formula, space group, system, functional, remark, result
orthorhombic ordered SrGe0.25Si0.75, "Pmm2, orthorhombic", -, r2SCAN, -, Ge 4s orbital occupancy per atom 1.6; occupied Ge 4s band center relative to the Fermi level -8.65 eV; Ge 4p orbital occupancy per atom 3.6; occupied Ge 4p band center relative to the Fermi level -2.55 eV; Si 3p orbital occupancy per atom 3.6; occupied Si 3p band center relative to the Fermi level -2.52 eV
BaHN, I4mm, -, PBEsol, -, lowest q = 0 optical phonon frequency ν_opt (minus sign if imaginary) 161.1 1/cm; one-third of the trace of the high-frequency dielectric tensor 5.145; static refractive index n(0) averaged over directions 2.268
InGaO2, P3m1, -, r2SCAN+D3(BJ), -, lowest q = 0 optical phonon frequency ν_opt (minus sign if imaginary) 47.01 1/cm
monoclinic Sr2VO(AsO4)2 (010) surface, "Cc, monoclinic", "2 O termination above Sr and As, from the bulk band edges", HSE06, -, surface ionization potential 6.92 eV
orthorhombic NdNiSn, "Pnma, orthorhombic", -, r2SCAN, -, main component Vzz of the EFG tensor at Ni -1.94 ×10²¹ V/m²; asymmetry parameter η of the Ni EFG tensor 0.60; abs(CQ) for Ni 7.59 MHz; highest ν_NQR(Ni) 4.02 MHz; main component Vzz of the EFG tensor at Sn 6.33 ×10²¹ V/m²; asymmetry parameter η of the Sn EFG tensor 0.32
CaLa3Au2, Pmc21, "(011) surface, ending in La over La, Au and La and, on the other side, ending in Au over La", r2SCAN, -, average surface energy 0.89 J m-2; mean surface stress (fxx + fyy)/2 (tension positive) 1.3 N/m
triclinic BiCoO(AsO4), "P-1, triclinic", -, r2SCAN+U, -, energy separation to the next valence band of the same spin 0.01 eV
trigonal Nb3CrAl2B2, "P3m1, trigonal", -, RPA@r2SCAN, doubtful: it includes the strain energy of another functional's geometry, formation energy -0.36 eV atom⁻¹
ZrTi2O6, Cm, -, HSE06+BSE, -, exciton binding energy (lowest direct state) 0.379 eV; refractive index at 589 nm including excitonic effects 2.419
tetragonal YBiO4, "I4_1/a, tetragonal", n-type carriers, r2SCAN + SOC, -, thermoelectric power (TEP) at 600 K with doping of 1e+18 per cubic centimetre -467 μV/K; thermoelectric power (TEP) at 600 K with doping of 1e+19 per cubic centimetre -273 μV/K; thermoelectric power (TEP) at 600 K with doping of 1e+20 per cubic centimetre -109 μV/K
tetragonal V3FePt12, "P4/mmm, tetragonal", -, r2SCAN, -, V–Pt nearest-neighbor distance 2.74 Å; Fe–Pt nearest-neighbor distance 2.75 Å; smallest platinum–platinum separation d_min 2.75 Å
SnV2(PO4)3, C2, -, r2SCAN+U, -, electron effective mass along b 8.9 m0; me* (6° from c*) 11 m0
Y5Zr3Ni16As12, P-62m, -, r2SCAN, -, main component Vzz of the EFG tensor at Zr -4.31 ×10²¹ V/m²; asymmetry parameter η of the Zr EFG tensor 0.43; abs(CQ) for Zr 18.3 MHz; highest ν_NQR(Zr) 5.32 MHz
cubic NaBiTe2, "Fd-3m, cubic", -, HSE06, -, theoretical VBM–CBM gap 1.77 eV
cubic Zn4OS3, "P-43m, cubic", -, r2SCAN, -, average on-site force constant of Zn 119 N/m; average on-site force constant of O 148 N/m; average on-site force constant of S 165 N/m
monoclinic LaYCo2C2, "Cm, monoclinic", -, "PBEsol+DMFT at 600 K with a fixed double counting, paramagnetic", -, "theoretical paramagnetic-phase band gap from dynamical mean-field theory 0.0 eV; m*/m_band (DMFT) 1.43; linear specific-heat coefficient γ (DMFT, per f.u.) 15.8 mJ/(mol K²); largest DMFT instantaneous on-site magnetic moment (z component) 1.49 Bohr magnetons; largest dynamically screened local magnetic moment along a single axis in the paramagnetic phase (DMFT) 0.38 Bohr magnetons"
Cu2ZnSiSe2S2, Fmm2, -, HSE06, -, electronic dielectric constant 6.60; n 2.57; optical birefringence 0.091; below-gap reflectance 0.193; electronic polarizability 24.2 Å³ per formula unit
YSc2In3Se6, C2/m, "(131) surface, ending in 2 Se over YSc2In3Se2", r2SCAN+rVV10, -, isotropic surface stress f (tensile positive) 0.4 N/m
cubic Lu6Zn23, "Fm-3m, cubic", -, r2SCAN, -, interstitial electron count per f.u. 0.02
orthorhombic Ge2S3, "Pnma, orthorhombic", "substitutional fluorine impurity at the sulfur site (FS), Wyckoff position 4c at (0.03, 0.25, 0.4), growth conditions giving the defect its lowest formation energy", r2SCAN+rVV10 with HSE06 band edges, further charges may be stable, "defect formation energy ΔHD,q (q = +1, EF = EV) -0.21 eV; defect formation energy ΔHD,q (q = -1, EF = EV) 1.79 eV"
cubic La12GeSi6, "Im-3, cubic", -, r2SCAN, -, L* value 79; color coordinate a* -2; color parameter b* 6; colour coordinate C* (CIELAB) 6
tetragonal Mg5Pd4Ag, "P4/mmm, tetragonal", -, r2SCAN, -, palladium 4d density of states at the Fermi energy per eV per palladium atom 0.19; silver 4d density of states at the Fermi energy per eV per silver atom 0.029
SrZrWO6, P-31c, holes, r2SCAN + SOC, -, thermoelectric power (TEP) at 900 K with doping of 1e+18 per cubic centimetre 828 μV/K; thermoelectric power (TEP) at 900 K with doping of 1e+19 per cubic centimetre 629 μV/K; thermoelectric power (TEP) at 900 K with doping of 1e+20 per cubic centimetre 431 μV/K; thermoelectric power (TEP) at 900 K with doping of 1e+21 per cubic centimetre 234 μV/K
cubic Sr8RuPt3, "Pm-3m, cubic", -, TM, -, average DOS within approximately ±0.4 eV of the Fermi level 0.738 states/eV per atom
trigonal Zr3C2, "P-3m1, trigonal", -1.5% (11-20) biaxial strain, r2SCAN, -, strain component in the direction normal to (11-20) 0.811 %
Hf2CoAl3, P63/mmc, -, r2SCAN, -, abs(CQ) for Co 27.1 MHz; highest ν_NQR(Co) 5.80 MHz; main component Vzz of the EFG tensor at Al -1.38 ×10²¹ V/m²; asymmetry parameter η of the Al EFG tensor 0.35; abs(CQ) for Al 4.90 MHz; highest ν_NQR(Al) 1.44 MHz
triclinic Mn5Fe(PO4)6, "P1, triclinic", -, r2SCAN+U, -, theoretical minimum direct band gap 0.80 eV
Cu2CdGeTe3S, Cm, holes, r2SCAN + SOC, "The undoped crystal's own electrons and holes change the coefficient by 10 μV/K or more up to 10¹⁸ per cm³ at 300 K, up to 10¹⁹ at 600 K and up to 10²⁰ at 900 K, and the second set's often at heavier doping and lower temperature too. Those values, of which some even have their sign reversed, hang on the gap, and on giving electrons and holes the same relaxation time. r2SCAN usually makes a gap too narrow. HSE06 gives these bands a gap of 0.66 eV", maximum PF/τ at 300 K with a Seebeck coefficient of at least 100 μV/K in magnitude 4.1 ×10¹⁰ W/(m K² s); maximum PF/τ at 600 K with a Seebeck coefficient of at least 100 μV/K in magnitude 24 ×10¹⁰ W/(m K² s)
Ba2Au4SiGeS4Se4, P2, -, r2SCAN, -, average distance between Ge and its 4 nearest neighbours 2.314 Å; average distance between Si and its 4 nearest neighbours 2.227 Å
Na2SrSnS4, R3c, -, r2SCAN, -, main component Vzz of the EFG tensor at Sr 2.94 ×10²¹ V/m²; asymmetry parameter η of the Sr EFG tensor 0.57; abs(CQ) for Sr 21.7 MHz; highest ν_NQR(Sr) 3.52 MHz; main component Vzz of the EFG tensor at Sn 4.58 ×10²¹ V/m²; asymmetry parameter η of the Sn EFG tensor 0.98
tetragonal Ta5Mn4Rh, "P4/mmm, tetragonal", -, r2SCAN, -, main component Vzz of the EFG tensor at Rh -3.84 ×10²¹ V/m²; asymmetry parameter η of the Rh EFG tensor 0.00
NiGaRhO4, P4122, -, r2SCAN+U shifted to the HSE06 gap, -, n(0) 2.22; electronic dielectric constant 4.91; refractive index at a wavelength of 589 nm 2.29; birefringence in the long-wavelength limit 0.013; birefringence at 589 nm 0.020; Abbe number Vd 20